Rb₂HgGeO₄ (space group I4̄) by r2SCANh => cell volume 286.6 Å³, number of formula units Z 2, volume per atom 17.91 Å³
Ni3Zn3Ge2 (space group Pmm2) by LDA+SOC => unit cell volume (Z = 1) 97.15 Å³
NaSc₃B₄Sb₂ (space group P3̄m1) by r2SCAN => unit cell volume 152.7 Å³, number of atoms in the cell 10
RhCoCuNi (space group C2) by PBE => conventional cell volume 389.1 Å³, number of formula units Z 8
dyscrasite (Ag₃Sb) (space group Pmm2) by r2SCAN => volume of the unit cell (4 atoms) 78.71 Å³
Sc₃In₂Te₆ (space group C2/m) by r2SCAN+rVV10 => unit cell volume 677.6 Å³, number of formula units Z 2
LiAg₃Te₄ (space group Pnma) by r2SCAN+rVV10 => volume of the unit cell (Z = 4) 826.6 Å³, volume per atom 25.83 Å³
MnPtNi6 (space group P4/mmm) by PBEsol => unit cell volume 90.19 Å³, number of atoms in the cell 8
CsCl-type OsAl by PBEsol => unit cell volume 26.86 Å³, number of atoms in the cell 2, volume per atom 13.43 Å³
Au₃PdSn₃ (space group R3̄) by PBEsol => unit cell volume (hexagonal axes) 929.2 Å³, number of atoms in the cell 42
CoMn₂Br₆ (space group C2/m) by r2SCAN+U+rVV10 => unit cell volume 471.6 Å³, number of atoms in the cell 18, volume per atom 26.20 Å³
Mg₄Ir₇P₆ (space group Im3̄m) by r2SCAN => volume of the unit cell (34 atoms) 489.9 Å³, volume per atom 14.41 Å³